{"compound": "In2Ag2GeS6", "space_group": "Cc, #9", "system": "neutral In vacancy, lattice site 4a (0.02 0.41 0.3), μ_In at the In-rich limit", "method": "DFT (r2SCAN)", "formation energy [eV]": 4.26}
{"compound": "Cs2TlF6", "space_group": "Fm-3m", "method": "DFT (r2SCAN)", "electrons per atom (filled shells, F 2p)": 5.6, "band centre from the Fermi level (filled shells, F 2p) [eV]": -1.49}
{"compound": "PtLa2Si3", "space_group": "C2, #5", "method": "DFT (r2SCAN)", "density of states within about 0.4 eV of the Fermi level [states/eV per atom]": 0.444, "highest zone-centre vibration of the computed cell [cm⁻¹]": 389.3}
{"compound": "C12H30O24Sm2", "space_group": "P-1, #2", "method": "r2SCAN+rVV10", "electrons per atom (filled shells, Sm 5d)": 1.1, "band centre from the valence band top (filled shells, Sm 5d) [eV]": -3.28, "electrons per atom (filled shells, H 1s)": 0.4, "band centre from the valence band top (filled shells, H 1s) [eV]": -6.17, "electrons per atom (filled shells, C 2p)": 2.4, "band centre from the valence band top (filled shells, C 2p) [eV]": -4.76}
{"compound": "Ba4LaSe5", "space_group": "I4/mmm", "method": "r2SCAN+rVV10", "daylight through a 10 nm film [%]": 93, "width of hyperbolic range [eV]": 0.00, "mean interband ε2 from 800 to 2500 nm": 2.0}
{"compound": "Na2Ni3P2O10H2", "space_group": "C2/m, #12", "method": "r2SCAN+U", "elastic constant (C44) [GPa]": 50.9, "elastic constant (C55) [GPa]": 32.7, "elastic constant (C66) [GPa]": 32.4, "elastic constant (C15) [GPa]": 8.6, "elastic constant (C25) [GPa]": -6.7, "elastic constant (C35) [GPa]": -16.2}
{"compound": "RuMg2O4", "space_group": "Imma, #74", "method": "DFT (r2SCAN)", "density [g/cm³]": 4.63, "cohesive energy [eV/atom]": 5.19}
{"compound": "Pt2ScLa", "space_group": "Amm2, #38", "method": "DFT (r2SCAN)", "lowest optical phonon at the zone centre (negative if imaginary) [cm⁻¹]": 55.48}